First-principles data

Formula; Symmetry; Theory; Result
AlZrHfSc; Pmmm; r²SCAN; "11 component of the elastic stiffness tensor in Voigt notation 140 GPa; 12 component of the elastic stiffness tensor in Voigt notation 61.5 GPa; 13 component of the elastic stiffness tensor in Voigt notation 64.3 GPa; 22 component of the elastic stiffness tensor in Voigt notation 150 GPa; 23 component of the elastic stiffness tensor in Voigt notation 71.9 GPa; 33 component of the elastic stiffness tensor in Voigt notation 148 GPa"
Zn2CoY; Cmcm; r²SCAN; "11 component of the elastic stiffness tensor in Voigt notation 124 GPa; 12 component of the elastic stiffness tensor in Voigt notation 51.2 GPa; 13 component of the elastic stiffness tensor in Voigt notation 91.3 GPa; 22 component of the elastic stiffness tensor in Voigt notation 95.0 GPa; 23 component of the elastic stiffness tensor in Voigt notation 48.9 GPa; 33 component of the elastic stiffness tensor in Voigt notation 122 GPa"
RhAcLi2H8; P-3m1; r²SCAN; "11 component of the elastic stiffness tensor in Voigt notation 102 GPa; 12 component of the elastic stiffness tensor in Voigt notation 24.2 GPa; 13 component of the elastic stiffness tensor in Voigt notation 17.3 GPa; 33 component of the elastic stiffness tensor in Voigt notation 152 GPa; 44 component of the elastic stiffness tensor in Voigt notation 27.8 GPa; 14 component of the elastic stiffness tensor in Voigt notation -0.4 GPa"
C22H18CuN2O18Yb2; P-1; r2SCAN+rVV10; "11 component of the elastic stiffness tensor in Voigt notation 36.9 GPa; 12 component of the elastic stiffness tensor in Voigt notation 13.1 GPa; 13 component of the elastic stiffness tensor in Voigt notation 22.8 GPa; 22 component of the elastic stiffness tensor in Voigt notation 32.2 GPa; 23 component of the elastic stiffness tensor in Voigt notation 13.6 GPa; 33 component of the elastic stiffness tensor in Voigt notation 40.6 GPa"